Computed values

With DFT-PBEsol, we obtain for Nb2AlN [P63/mmc] a volume of the conventional unit cell (8 atoms) of 109.8 Å³.
Calculations on CuCo2O3 [R3m] with r2SCAN+U yield a volume of the conventional unit cell (hexagonal axes, 18 atoms) of 189.9 Å³.
Calculations on SiPt [I-4m2] with MACE-MPA-0 (machine-learned potential) yield a volume of the conventional unit cell (4 atoms) of 62.25 Å³ and a volume per atom of 15.56 Å³.
Calculations on Gd4Ir3Pd [Im-3m] with DFT-r2SCAN yield a volume of the conventional unit cell of 332.8 Å³ and a number of atoms in the cell of 16.
Calculations on ordered ZnTe0.25Se0.75 [P-43m] with r2SCAN+rVV10 yield a volume of the conventional unit cell of 190.5 Å³ and a number of atoms in the cell of 8.
With DFT-PBEsol, we obtain for HfZr3Ni2 [P4mm] a volume of the conventional unit cell of 106.7 Å³, a number of formula units Z of 1 and a volume per atom of 17.79 Å³.
With SevenNet-0 (machine-learned potential), we obtain for Zn2HgBiI3 [Pm] a volume of the conventional unit cell of 280.5 Å³ and a number of atoms in the cell of 7.
Calculations on BaPb2SrO4 [Cmmm] with DFT-r2SCAN yield a volume of the conventional unit cell of 293.8 Å³ and a number of formula units Z of 2.